formula  space group  system  theory  result
K3YAc2Se6  C2/m  -  r2SCAN+rVV10  energy above the ground-state hull 18 meV atom⁻¹; energy of cohesion 4.65 eV atom⁻¹; mass density 4.87 g/cc; formation energy E_f calculated with spin–orbit coupling (SOC) -2.064 eV atom⁻¹
Hf3Ag2In3  Immm  -  DFT-r2SCAN  density of states at the Fermi energy 0.40 per eV per atom
Cs2F12PuZn3  C2/m  -  r2SCAN+U  formation energy per atom -3.05 eV atom⁻¹
BaPdTe3Th  Cmcm  -  r2SCAN+rVV10  energy above the ground-state hull 0.0 meV atom⁻¹; energy of cohesion 4.92 eV atom⁻¹; mass density 7.48 g/cc; formation energy E_f calculated with spin–orbit coupling (SOC) -1.486 eV atom⁻¹
Cs2RbGe2Br7  C2/m  Tm on Ge's site, in equilibrium with the phases into which the crystal would decompose  r2SCAN+rVV10 with HSE06 band edges  defect formation energy at the valence band maximum (q = +1) 0.32 eV; defect formation energy at the valence band maximum (q = 0) 2.07 eV; defect formation energy at the valence band maximum (q = -1) 4.35 eV
Ga4PdRhSc2  Amm2  -  DFT-r2SCAN  scandium 3d density of states at the Fermi energy per eV per scandium atom 0.86; rhodium 4d density of states at the Fermi energy per eV per rhodium atom 0.47; palladium 4d density of states at the Fermi energy per eV per palladium atom 0.18; gallium 4s density of states at the Fermi energy per eV per gallium atom 0.035; gallium 4p density of states at the Fermi energy per eV per gallium atom 0.33
WMoSe4  P-6m2  -  r2SCAN+rVV10  lattice vibrational free energy at 50 K 36 meV atom⁻¹; lattice vibrational free energy at 100 K 34 meV atom⁻¹; lattice vibrational free energy at 200 K 18 meV atom⁻¹; lattice vibrational free energy at 298 K -8 meV atom⁻¹; lattice vibrational free energy at 600 K -129 meV atom⁻¹; lattice vibrational free energy at 1000 K -349 meV atom⁻¹
monoclinic NbTe2(20-1) on hexagonal CdS(11-20)  -  -  r2SCAN+rVV10  shortest film–substrate distance 3.27 Å; dipole potential step across the interface -0.397 eV
Fr2Sb2Si  Ibam  -  r2SCAN+rVV10  energy above the ground-state hull 39 meV atom⁻¹; mass density 5.46 g/cc; formation energy E_f calculated with spin–orbit coupling (SOC) -0.414 eV atom⁻¹
Cu2ZnZrS4  I-42m  -  DFT-r2SCAN  centre of gravity of the occupied S 3p states with respect to the top of the valence band -3.58 eV
Al2GeTe4  I-4  -  r2SCAN+rVV10 and r2SCAN  Raman shift of the strongest line 119 1/cm; area % of the strongest Raman peak 37; Raman scattering efficiency of the most intense mode 5600 ×10⁻⁹ per cm per sr; Raman scattering efficiency integrated over the whole spectrum 15000 ×10⁻⁹ per cm per sr; orientationally averaged clamped-ion permittivity 9.28
L-Mg2NF(001) on cubic Ge(100)  -  -  r2SCAN+rVV10  shortest film–substrate distance 2.31 Å; dipole potential step across the interface -2.97 eV